DFT results

Compound; Symmetry; Method; Result
lithiowodginite (LiO₈Ta₃); -; evGW0; calculated Eg 5.60 eV
Y3Sc2Sn3; P63/mcm; r2SCAN; "Vzz at the Y nucleus -2.79 ×10²¹ V/m²; asymmetry parameter η of the Y EFG tensor 0.35; Vzz at the Sc nucleus -0.84 ×10²¹ V/m²; asymmetry parameter η of the Sc EFG tensor 0.00; absolute value of eQV_zz/h at the scandium nucleus 4.47 MHz; highest-frequency Sc NQR line 0.958 MHz"